DFT results

| formula | space group | functional | remark | result |
|---|---|---|---|---|
| Y2MgRu2 | P4/mbm, #127 | DFT (r2SCAN) | - | cell volume V (Z = 2) 210.9 Å³ |
| NbWAs2P2 | Cm, #8 | DFT (PBEsol) | - | unit cell volume 194.6 Å³; number of atoms in the cell 12 |
| LiErS2 | R-3m, #166 | rev-vdW-DF2 | - | unit cell volume (hexagonal axes) 234.8 Å³; number of atoms in the cell 12 |
| Sr2IrCuN2 | Pmmm, #47 | DFT (r2SCAN) | - | volume of the conventional unit cell (Z = 1) 107.8 Å³ |
| GeAl2O4 | Fd-3m, #227 | MACE-MPA-0 (machine-learned potential) | - | cell volume V (56 atoms) 627.4 Å³ |
| Cu6Ge4Si6P12S | I-43m, #217 | r²SCAN+rVV10 | - | cell volume 1020 Å³; number of formula units Z 2 |
| CaGdTi3N5 | R3m, #160 | DFT (r2SCAN) | - | cell volume V (hexagonal axes, 30 atoms) 337.2 Å³; volume per atom 11.24 Å³ |
| AgCuVO4 | Pnma, #62 | r²SCAN+U | - | volume of the conventional unit cell 334.9 Å³; number of atoms in the cell 28 |
| PdAu4SnAs2 | Immm | DFT (r2SCAN) | - | cell volume V 309.2 Å³; number of formula units Z 2 |
| PbGa4O8 | C2/m, #12 | r²SCAN+rVV10 | - | cell volume V (26 atoms) 307.1 Å³ |
| Mg15ZnS16 | Cmm2 | DFT (r2SCAN) | - | unit cell volume 2879 Å³; number of formula units Z 4; volume per atom 22.49 Å³ |
| GdYO3 | P3m1 | MACE-MPA-0+D3(BJ) (machine-learned potential) | - | unit cell volume 69.10 Å³; number of atoms in the cell 5 |
| ZrTa2Ga4 | I4/mmm, #139 | DFT (PBEsol) | - | unit cell volume (Z = 2) 233.4 Å³ |
| Co10Pd5Ni | Pm | SevenNet-0 (machine-learned potential) | - | unit cell volume 199.3 Å³; number of atoms in the cell 16 |
| antiperovskite Sr3SnO | - | N12 | - | unit cell volume 132.5 Å³; number of formula units Z 1 |
| Ti3Mn2Fe | P4/mmm, #123 | DFT (r2SCAN) | doubtful | volume of the conventional unit cell (Z = 1) 81.34 Å³; volume per atom 13.56 Å³ |
| K2Ca2YCu4Sn4 | R-3m, #166 | r²SCAN+rVV10 | - | volume of the conventional unit cell (hexagonal axes) 1088 Å³; number of formula units Z 3; volume per atom 27.91 Å³ |
| Ba4Co2Ti2O11 | I4/mmm, #139 | DFT (r2SCAN) | - | conventional cell volume 508.1 Å³; number of atoms in the cell 38 |
| MgCu5Sn | P4/mmm | PET-OMat-S (machine-learned potential) | - | volume of the unit cell (Z = 1) 106.2 Å³ |
| kesterite Cu2BeSnS4 | - | DFT (r2SCAN) | - | unit-cell volume 294.4 Å³; number of formula units Z 2 |
| Zr4CN3 | Cmmm | PET-OMAD-S (machine-learned potential) | - | unit cell volume 192.3 Å³; number of formula units Z 2 |
| ScAsO3 | R3m, #160 | DFT (PBEsol) | - | volume of the unit cell (hexagonal axes) 215.2 Å³; number of atoms in the cell 15 |
| RuPt3 | P4/mmm, #123 | PET-MAD-S 1.6 (machine-learned potential) | - | cell volume V 59.28 Å³; number of formula units Z 1; volume per atom 14.82 Å³ |
| Rh2ZnGe | Fm-3m | MACE-MPA-0 (machine-learned potential) | - | unit cell volume 220.8 Å³; number of atoms in the cell 16 |
| NaSn4Se5 | I4/m, #87 | r²SCAN+rVV10 | - | unit cell volume 515.4 Å³; number of atoms in the cell 20; volume per atom 25.77 Å³ |
| Zr4Ga2CN | P-3m1, #164 | PET-MAD-S 1.6 (machine-learned potential) | - | unit cell volume 132.5 Å³; number of formula units Z 1 |
| Sc2AlSiGe | Imm2, #44 | PET-OMat-S (machine-learned potential) | - | cell volume V (10 atoms) 182.8 Å³; volume per atom 18.28 Å³ |
| Sc4N2SbTe | P-6m2, #187 | DFT (PBEsol) | - | unit cell volume 132.1 Å³; number of formula units Z 1 |
| tetragonal BaFe2As2 | - | DFT (r2SCAN) | doubtful: a missing or small moment may come from starting with too little spin, or none | unit cell volume (10 atoms) 194.9 Å³ |
| La7Ni2S2 | Imm2 | DFT (r2SCAN) | - | unit-cell volume 603.2 Å³; number of atoms in the cell 22; volume per atom 27.42 Å³ |
| In3NPSb | P3m1, #156 | DFT (PBEsol) | - | unit cell volume 149.3 Å³; number of atoms in the cell 6 |
| C12H12S4 | P21/c | r²SCAN+D3(BJ) | - | unit-cell volume (Z = 4) 1122 Å³ |